r²SCAN with HSE06 band edges gives interstitial H in Cd2(SO4)(OH)2 (C2/c) a (+1/−1) thermodynamic transition level above the valence band edge of 3.71 eV and a (+1/−1) thermodynamic transition level below the conduction band edge of 0.87 eV. r2SCAN gives cubic AsCoRh (F$\bar{4}$3m) an average Co Bader charge of 0.32 e, an average Rh Bader charge of -0.26 e and an average As Bader charge of -0.06 e. r2SCAN gives Ni3GeP (Cm) a spectral extent of optical hyperbolicity of 0.00 eV and a mean imaginary part of the interband dielectric function from 800 to 2500 nm of 43. r²SCAN+D4 gives monoclinic Ge$_{2}$H$_{2}$Si$_{5}$ (Cm) an average volume per atom of 21.1 Å³/atom.